Crystal & Space group & Method & Result \\
\hline
Cd3BN3 & P4/mmm, tetragonal & r²SCAN & unit cell volume (7 atoms) 93.92 Å³ \\
Ba5CaSr2Ta4O18 & P-6, hexagonal & MACE-MPA-0 (machine-learned potential) & unit cell volume 504.6 Å³; number of formula units Z 1; volume per atom 16.82 Å³ \\
Ag2Bi2NpS6 & C2/m, monoclinic & r2SCAN+rVV10 & unit cell volume 516.3 Å³; number of atoms in the cell 22 \\
K3LaY2Se6 & C2/m, monoclinic & r2SCAN+rVV10 & unit cell volume 711.6 Å³; number of atoms in the cell 24 \\
Tl2CdP2O7 & C2/c, monoclinic & r²SCAN & unit cell volume (Z = 4) 703.7 Å³ \\
U4Ir7Be6 & Im-3m, cubic & r²SCAN & unit cell volume (Z = 2) 516.1 Å³ \\
CoBe3O & P-4m2, tetragonal & GGA-PBEsol & unit cell volume 156.2 Å³; number of atoms in the cell 20 \\
C12H10Br2ZnN2O4 & P-1, triclinic & r2SCAN+D3(BJ) & unit cell volume (31 atoms) 341.9 Å³ \\
wurtzite HgSe & - & MS2 & unit cell volume (4 atoms) 117.2 Å³; volume per atom 29.29 Å³ \\
MoHfC2 & P-3m1, trigonal & LDA & unit cell volume 45.61 Å³; number of atoms in the cell 4 \\
green phase BaSm2CuO5 & - & PBE+D3 & unit cell volume 519.5 Å³; number of formula units Z 4 \\
TiWO2(PO4)2 & Pc, monoclinic & r2SCAN+rVV10 & unit cell volume (Z = 2) 372.1 Å³; volume per atom 13.29 Å³ \\